First-principles data

Q: What does DFT (r2SCAN) give for YCoC2 (Amm2) (remark: metallic, and in good metals electrons carry most of the heat)?
A: The electronic thermal conductivity by Wiedemann Franz at 300 K is 13 W/(m K), the bulk over shear modulus is 1.74, the longitudinal sound speed is 7.26 km/s, the transverse sound speed is 4.14 km/s, the mean sound speed is 4.60 km/s, the Debye temperature is 600 K and the minimum lattice thermal conductivity is 1.7 W/(m K).

Q: What does DFT (r2SCAN) give for BaIrIn2 (Cmcm) (remark: metallic, and in good metals electrons carry most of the heat)?
A: The electronic thermal conductivity by Wiedemann Franz at 300 K is 20 W/(m K), the bulk over shear modulus is 1.97, the longitudinal sound speed is 3.13 km/s, the transverse sound speed is 1.72 km/s, the mean sound speed is 1.92 km/s, the Debye temperature is 192 K and the minimum lattice thermal conductivity is 0.41 W/(m K).

Q: What does DFT (r2SCAN) give for DyCuCd (P-62m) (remark: metallic, and in good metals electrons carry most of the heat)?
A: The electronic thermal conductivity by Wiedemann Franz at 300 K is 30 W/(m K), the bulk over shear modulus is 2.45, the longitudinal sound speed is 3.68 km/s, the transverse sound speed is 1.89 km/s, the mean sound speed is 2.12 km/s, the Debye temperature is 231 K and the minimum lattice thermal conductivity is 0.56 W/(m K).

Q: What does DFT (r2SCAN) give for TaV5Rh2 (P-4m2) (remark: metallic, and in good metals electrons carry most of the heat)?
A: The electronic thermal conductivity by Wiedemann Franz at 300 K (PBEsol) is 22 W/(m K), the bulk over shear modulus is 2.06, the longitudinal sound speed is 6.35 km/s, the transverse sound speed is 3.45 km/s, the mean sound speed is 3.84 km/s, the Debye temperature is 475 K and the minimum lattice thermal conductivity is 1.3 W/(m K).

Q: What does DFT (r2SCAN) give for RhIrAl2 (Fm-3m) (remark: metallic, and in good metals electrons carry most of the heat)?
A: The electronic thermal conductivity by Wiedemann Franz at 300 K (PBEsol + spin-orbit coupling) is 110 W/(m K), the bulk over shear modulus is 2.05, the longitudinal sound speed is 5.94 km/s, the transverse sound speed is 3.23 km/s, the mean sound speed is 3.60 km/s, the Debye temperature is 453 K and the minimum lattice thermal conductivity is 1.2 W/(m K).

Task: estimate the DFT (r2SCAN) result for L12 TiPt3 (Pm-3m) (at 300 K) (remark: metallic, and in good metals electrons carry most of the heat; the lattice part leaves out scattering by electrons, so may be too high).
Answer: electronic thermal conductivity by Wiedemann Franz at 300 K 51 W/(m K), lattice thermal conductivity 6.1 W/(m K), isotopically pure lattice thermal conductivity 6.1 W/(m K), lattice thermal conductivity in 100 nm grains 4.8 W/(m K), lattice thermal diffusivity 2.3 mm²/s, isochoric heat capacity 2.64 MJ/(m³ K) and heat capacity weighted anharmonic linewidth percent of frequency 1.4

Q: What does DFT (r2SCAN) give for MgAg2Sn (P4/mmm) (remark: metallic, and in good metals electrons carry most of the heat)?
A: The electronic thermal conductivity by Wiedemann Franz at 300 K is 99 W/(m K), the bulk over shear modulus is 4.27, the longitudinal sound speed is 3.53 km/s, the transverse sound speed is 1.49 km/s, the mean sound speed is 1.69 km/s, the Debye temperature is 186 K and the minimum lattice thermal conductivity is 0.50 W/(m K).

Q: What does DFT (r2SCAN) give for MgPd5Se (P4/mmm) (remark: metallic, and in good metals electrons carry most of the heat)?
A: The electronic thermal conductivity by Wiedemann Franz at 300 K is 27 W/(m K), the bulk over shear modulus is 2.81, the longitudinal sound speed is 4.69 km/s, the transverse sound speed is 2.30 km/s, the mean sound speed is 2.58 km/s, the Debye temperature is 306 K and the minimum lattice thermal conductivity is 0.81 W/(m K).

Task: estimate the DFT (r2SCAN) result for Mg2Pt5B (I4mm) (remark: metallic, and in good metals electrons carry most of the heat).
Answer: electronic thermal conductivity by Wiedemann Franz at 300 K 51 W/(m K), bulk over shear modulus 2.39, longitudinal sound speed 4.15 km/s, transverse sound speed 2.15 km/s, mean sound speed 2.41 km/s, Debye temperature 286 K and minimum lattice thermal conductivity 0.75 W/(m K)

Task: estimate the DFT (r2SCAN) result for LaPd2Ga3 (P6/mmm) (remark: metallic, and in good metals electrons carry most of the heat).
Answer: electronic thermal conductivity by Wiedemann Franz at 300 K 39 W/(m K), bulk over shear modulus 2.24, longitudinal sound speed 4.61 km/s, transverse sound speed 2.44 km/s, mean sound speed 2.73 km/s, Debye temperature 308 K and minimum lattice thermal conductivity 0.76 W/(m K)